First-principles data

According to LAK, Cu (Fm-3m) has a unit cell volume of 48.68 Å³ and a number of atoms in the cell of 4. At the AM05 level, Sr2ZrPbO6 (P4/mmm) shows a volume of the conventional unit cell (10 atoms) of 146.3 Å³. At the rev-vdW-DF2 level, CdSnCl4 (C2/m) shows a conventional cell volume (Z = 2) of 325.6 Å³ and a volume per atom of 27.14 Å³. At the PET-OMAD-S (machine-learned potential) level, K2NaLiZn2S4 (C222) shows a cell volume of 424.9 Å³, a number of formula units Z of 2 and a volume per atom of 21.25 Å³. According to PBEsol, Mg2PtCd (P63/mmc) has a cell volume (8 atoms) of 153.8 Å³. At the optB88-vdW level, B2 HfRu (Pm-3m) shows a unit-cell volume (Z = 1) of 34.11 Å³. According to MACE-MPA-0 (machine-learned potential), Ba4ZnAu (P4/mmm) has a volume of the conventional unit cell of 266.4 Å³ and a number of formula units Z of 1. According to r2SCAN, LaAu4In (F-43m) has a cell volume V (Z = 4) of 509.8 Å³. At the r2SCAN+D3(BJ)-ATM level, Sc3AgAu2Al3 (P31c) shows a cell volume of 328.4 Å³, a number of formula units Z of 2 and a volume per atom of 18.25 Å³. According to SevenNet-0 (machine-learned potential), CdZn3O4 (P3m1) has a unit cell volume of 107.8 Å³ and a number of atoms in the cell of 8. According to PBEsol, Cu2HgI4 (P-42m) has a unit cell volume of 224.9 Å³ and a number of formula units Z of 1. According to r2SCAN, BaH2 (P63/mmc) has a volume of the conventional unit cell (Z = 2) of 101.9 Å³. At the r2SCAN level, Na5EuTaP4 (Cc) shows a conventional cell volume (44 atoms) of 1080 Å³. According to SevenNet-0 (machine-learned potential), GeZnO2 (P3m1) has a volume of the unit cell of 58.99 Å³ and a number of atoms in the cell of 4. At the r2SCAN level, CsTlZn2Sb2 (P-3m1) shows a cell volume of 197.6 Å³ and a number of atoms in the cell of 6. At the r2SCAN level, Ba4Nb2O9 (P-62m) shows a volume of the unit cell of 779.8 Å³ and a number of atoms in the cell of 45.